According to LDA (VWN), EuAgBi (P63mc) has a calculated E_gap of 0.00 eV.

At the r2SCAN level, hexagonal lanthanum dialuminide (#191) shows a principal component of the electric field gradient at the lanthanum site of 2.35 ×10²¹ V/m², an asymmetry parameter of the electric field gradient at La of 0.00, a magnitude of e²qQ/h at the La site of 11.7 MHz, a frequency of the uppermost La NQR line of 2.51 MHz, a principal component of the electric field gradient at the aluminum site of 0.75 ×10²¹ V/m² and an asymmetry parameter of the electric field gradient at Al of 0.00.

According to r2SCAN, SrAl2GeO6 (C2/c) has a formation energy from the elements of -2.86 eV per atom.

At the r²SCAN+rVV10 level, orthorhombic RbMnUTe5 (#51) shows a Mn-site μ_spin magnitude (incl. SOC) of 3.88 μ_B and a U-site μ_spin magnitude (incl. SOC) of 1.99 μ_B.

At the r2SCAN level, a Pd(Ag) center in tetragonal AgInGa5 (#123) (1 in 8) shows a density of electronic states g(E) within roughly 0.4 eV on either side of the Fermi level of 0.329 states/eV per atom.

At the r2SCAN level, CuCrTiS4 (Imma) shows a bulk modulus of 97 GPa.

According to r²SCAN with HSE06 band edges, interstitial Sb in CuNiSbS3 (P212121) (remark: further charges may be stable) has a number of unpaired electrons (q = +3) of 0.00, a number of unpaired electrons (q = +1) of 0.00 and a number of unpaired electrons (q = 0) of 1.

At the r2SCAN level, orthorhombic Hf3ScGe4Sb4 (#42) shows a mean atomic volume of 20.8 Å³ per atom.

At the r²SCAN with HSE06 band edges level, a Mg(i) center in tetragonal ordered Mg0.5Zn0.5S (#115) shows a number of unpaired electrons (q = +2) of 0.00, a number of unpaired electrons (q = +1) of 1 and a number of unpaired electrons (q = 0) of 0.00.

At the r2SCAN level, orthorhombic Ta3VMo8 (#71) shows a shear modulus of 113 GPa, an E of 296 GPa, a Poisson's ratio (μ) of 0.30, a crystal density of 11.8 g/cm3, an inverse volume compressibility of 251 GPa and a universal elastic anisotropy (AU) of 0.21.

At the r²SCAN+U level, trigonal BaMn(SO4)2 (#150) shows a magnetic moment on the manganese atom of 4.30 μ_B.

At the vdW-DF level, orthorhombic Co2PtNi (#51) shows a density of electronic states g(E) within roughly 0.2 eV on either side of the Fermi level of 1.067 states/eV per atom, a DOS spin polarization near EF of -55.11 % and a largest local spin magnetic moment μ_spin of 1.702 μ_B.